Simulation summary

r2SCAN+D3(BJ) run on orthorhombic copper metagermanate, +4.5% shear, axes [001] and [100] (remark: doubtful) finished: strain energy = 2.036 meV per atom, near-Fermi-level density of states (DOS, window half-width ≈ 0.2 eV) = 0.293 states/eV per atom, spin polarization ratio near the Fermi energy = -0.69 %
vdW-DF3-opt2 run on h-BN in P63/mmc, +4.5% shear strain between [1-100] and [0001] finished: strain energy = 0.325 meV per atom, shearing stress = 0.259 GPa
r²SCAN run on TiSnPt₂S₈ in C2/m, uniaxial [001] strain of +1.6% finished: strain energy = 1.156 meV per atom, uniaxial stress (tension positive) = 1.176 GPa
PBEsol run on ordered CaIn₁.₅Ga₀.₅Te₄ in Pm, +3.6% biaxial strain in (010), no Poisson relaxation finished: strain energy = 17.53 meV per atom, average in-plane normal stress (+ tensile, − compressive) = 2.204 GPa
PBEsol run on α-quartz germanium(IV) oxide, +6.75% shear, axes [11̄00] and [112̄0] finished: strain energy = 3.349 meV per atom, shearing stress = 1.188 GPa
LDA run on CdN₆ in C2, uniaxial [100] strain of +1.2% finished: strain energy = 0.214 meV per atom, uniaxial stress (tension positive) = 0.458 GPa
r²SCAN run on Lu₂PdAg in P4/mmm, uniaxial [110] strain of +0.5% finished: strain energy = 0.159 meV per atom, uniaxial stress (tension positive) = 0.516 GPa
r2SCAN+D3(BJ)-ATM run on Cs₂MgI₂Cl₂ in I4/mmm, [100] axis strained by -2.25%, remaining dimensions unchanged finished: strain energy = 2.007 meV per atom, uniaxial stress (tension positive) = -0.810 GPa
MACE-MPA-0 (machine-learned potential) run on ordered In₀.₂Al₀.₈As₀.₈Sb₀.₂ in R3m, +1% biaxial strain in (0001), no Poisson relaxation finished: strain energy = 2.338 meV per atom, average in-plane normal stress (+ tensile, − compressive) = 1.421 GPa
r²SCAN run on TiPdGe in Pnma, uniaxial [001] strain of +1% finished: strain energy = 0.995 meV per atom, uniaxial stress (tension positive) = 2.090 GPa
PET-OMat-S (machine-learned potential) run on orthorhombic caesium lead bromide, [001] axis strained by +1.6%, remaining dimensions unchanged finished: strain energy = 0.570 meV per atom, uniaxial stress (tension positive) = 0.272 GPa
PET-OMAD-S (machine-learned potential) run on cassiterite (tin(IV) oxide), +1.2% isotropic strain within the (110) plane finished: strain energy = 5.119 meV per atom, average in-plane normal stress (+ tensile, − compressive) = 5.484 GPa
HSE06+D3(BJ) run on HfZrSe10 in Amm2, -2.4% biaxial strain in the (001) plane finished: strain energy = 13.25 meV per atom, average in-plane normal stress (+ tensile, − compressive) = -3.812 GPa
r2SCAN+D3(BJ)-ATM run on YSc₂AlN₄ in R3̄m, -0.8% isotropic strain within the (101̄0) plane finished: strain energy = 2.021 meV per atom, average in-plane normal stress (+ tensile, − compressive) = -3.628 GPa
PET-MAD-S 1.6 (machine-learned potential) run on In4Ga2P5As in P3m1, +4.5% uniaxial strain along [1-100], other dimensions held finished: strain energy = 16.48 meV per atom, uniaxial stress (tension positive) = 4.735 GPa
PBEsol run on CaPtPb₂O₆ in Cmmm, uniaxial [100] strain of +3% finished: strain energy = 6.222 meV per atom, uniaxial stress (tension positive) = 4.704 GPa